Task: estimate the SevenNet-0 (machine-learned potential) result for Hf [Im-3m].
Answer: volume of the conventional unit cell 44.39 Å³, number of atoms in the cell 2 and volume per atom 22.19 Å³